We ran HSE06 on orthorhombic Cd2STe [No. 26] and found that its unit-cell volume is 240.8 Å³ and its number of formula units Z is 2. We ran PET-OMat-S (machine-learned potential) on tetragonal Ir2AuZn3 [No. 123] and found that its unit-cell volume is 87.79 Å³ and its number of formula units Z is 1. We ran r2SCAN on rhombohedral ZnCd5Te6 [No. 146] and found that its unit-cell volume (hexagonal axes, 36 atoms) is 1226 Å³ and its volume per atom is 34.06 Å³. We ran r2SCAN+rVV10 on orthorhombic ScRhGe [No. 62] and found that its unit-cell volume is 197.9 Å³ and its number of formula units Z is 4. When orthorhombic Gd3GaO6 [No. 36] is calculated with r2SCAN+rVV10, the unit-cell volume (40 atoms) is 548.8 Å³. When orthorhombic ZnCrO4 [No. 63] is calculated with r2SCAN, the unit-cell volume is 286.1 Å³ and the number of formula units Z is 4. We ran r2SCAN on luzonite AlGa3As4 and found that its unit-cell volume is 182.2 Å³, its number of formula units Z is 1 and its volume per atom is 22.77 Å³. We ran r2SCAN+rVV10 on monoclinic NaGe2VO6 [No. 15] and found that its unit-cell volume is 455.2 Å³ and its number of formula units Z is 4. When monoclinic PtAu5 [No. 12] is calculated with r2SCAN, the unit-cell volume is 205.8 Å³ and the number of formula units Z is 2. We ran r2SCAN+U on orthorhombic FeMoO4 [No. 63] and found that its unit-cell volume (Z = 4) is 327.8 Å³. When tetragonal YZn2MoO6 [No. 142] is calculated with r2SCAN, the unit-cell volume is 1938 Å³, the number of atoms in the cell is 160 and the volume per atom is 12.11 Å³. When tetragonal TlInSe2 [I4/mcm] is calculated with r2SCAN, the unit-cell volume (16 atoms) is 461.6 Å³.